DFT results

At the dielectric-dependent PBE0 level, the amorphous Lu$_{0.7}$Mg$_{0.3}$O$_{1.35}$/4H-SiC interface (remark: a learned potential made the glass) shows a calculated band gap of the dielectric of 5.658 eV.